Simulation summary

We ran rSCAN on FeGa$_2$Nb$_2$ (P4/mbm, no. 127) (remark: another spin order may be lower) and found that its magnetic moment per formula unit is 2.34 μB.